Formula	Space group	Functional	Molecular-field ordering temperature without the contribution of the 4f moments [K]	θ_CW without 4f moments [K]	Spin wave (SW) bandwidth W_SW [meV]	Speed of the fastest magnons [km s⁻¹]	Minimum spin-wave velocity [km s⁻¹]
Nd2Cu(SO4)2(TeO3)2	P-1	r²SCAN+U	7.3	-7.3	3.8	3.0	0.12